First-principles data

| crystal | space group | functional | result |
|---|---|---|---|
| CuCoSc6 | I4/mmm | DFT (r2SCAN) | quadrupole coupling size (Cu) 6.87 MHz; highest NQR line (Cu) 3.43 MHz |
| AcCs3F7 | Cm | hybrid DFT (HSE06) | sizes of the largest moments within atomic spheres (F) 0.55 μB |